First-principles data

[r²SCAN] cubic Fe (Fm-3m): DOS near EF (about ±0.2 eV) = 0.797 states/eV per atom, mean Fermi speed = 4.508 10⁵ m/s, electron spin polarization in an energy window around EF = -66.70 %
[HSE] monoclinic Ba3Ga2 (C2/c): DOS near EF (about ±0.2 eV) = 0.439 states/eV per atom